r2SCAN+U gives the sodium nickel oxide Na4Ni5O10 (space group No. 2) an electron effective mass me* at 18° from the (001) normal of 3.5 m_e, a mn* at 8° to the bc-plane normal of 13 m_e and an effective electron mass along a direction 16° from [010] of 32 m_e.